We ran r2SCAN+U on orthorhombic perovskite TbCoO3 and found that its mean Tb on-site force constant is 245 N/m, its mean Co on-site force constant is 427 N/m and its mean O on-site force constant is 225 N/m.
We ran DFT-r2SCAN on a (301) slab of MnO (I-4m2) (remark: may be polar) and found that its surface energy γ is 1.25 J m⁻².
When gamma-MnO2 (C2/m) is calculated with r2SCAN+U, the mean Mn on-site force constant is 446 N/m and the mean O on-site force constant is 263 N/m.
When Hf2PtSe6 (R-3) is calculated with GLLB-SC, the calculated electronic band gap is 1.23 eV.
When Tl2Cr2TeS6 (C2/m) is calculated with DFT-HSE06, the calculated electronic band gap is 1.04 eV.
We ran r2SCAN+rVV10 on RuSi(100) [P213] on top of MgWO4(010) [P2/c] and found that its W_sep is 0.977 J m⁻², its shortest nearest-neighbor distance across the interface is 1.75 angstrom and its potential step due to the interface dipole is 0.523 eV.
We ran DFT-r2SCAN on URhGa (P-62m) and found that its volume is 18.8 Å³/atom.
When P-3m1 SrMg2As2(0001) on R-3c FeBO3(0001) is calculated with r2SCAN+rVV10, the W_sep is 1.25 J m⁻², the shortest nearest-neighbor distance across the interface is 1.98 angstrom and the potential step due to the interface dipole is -2.20 eV.